Cu1 Si2 (space group No. 164) by r²SCAN => cell volume (Z = 26) 1289 Å³, volume per atom 16.53 Å³
Co6 Ge6 Lu4 Ru1 (space group No. 229) by GGA-PBE => unit cell volume 519.9 Å³, number of atoms in the cell 34, volume per atom 15.29 Å³
Ga1 N4 Sc3 (space group No. 166) by GGA-PBE => unit cell volume (hexagonal axes, 24 atoms) 265.9 Å³, volume per atom 11.08 Å³
Hf3Pt2NiGe3 (space group P3m1) by PET-OMat-S+D3(BJ) (machine-learned potential) => unit cell volume (9 atoms) 163.6 Å³
In2Ta2O5 (space group C2/m) by r²SCAN => unit cell volume 357.5 Å³, number of atoms in the cell 18, volume per atom 19.86 Å³
Mg25Te2S23 (space group Immm) by r²SCAN => unit cell volume 1861 Å³, number of formula units Z 2
Mn2 O8 Te3 (space group No. 15) by PBE+U => cell volume V (52 atoms) 861.1 Å³, volume per atom 16.56 Å³
Ba2 Bi1 La1 O6 (space group No. 12) by r2SCAN+rVV10 => unit-cell volume 337.6 Å³, number of formula units Z 2, volume per atom 16.88 Å³
Al1 Au1 Ta2 (space group No. 139) by GGA-PBEsol => conventional cell volume (Z = 2) 132.1 Å³, volume per atom 16.51 Å³
wurtzite gallium(III) arsenide by GFN1-xTB (tight binding) => unit-cell volume (4 atoms) 96.30 Å³
Sc3InBN5 (space group Imm2) by GGA-PBEsol => unit cell volume (Z = 2) 224.2 Å³
Cu1 Mg3 Pd1 (space group No. 63) by r2SCAN+rVV10 => cell volume (Z = 4) 333.2 Å³
scandium digermanide (space group No. 63) by r²SCAN => cell volume V 220.8 Å³, number of atoms in the cell 12
Al1 N4 Sc3 (space group No. 123) by r²SCAN => volume of the conventional unit cell 85.76 Å³, number of formula units Z 1, volume per atom 10.72 Å³
Hf2 O6 Pb1 Sr1 (space group No. 123) by SevenNet-l3i5 (machine-learned potential) => unit cell volume 142.8 Å³, number of atoms in the cell 10
NiTiTeO6 (space group P-31c) by r2SCAN+U => cell volume 197.1 Å³, number of atoms in the cell 18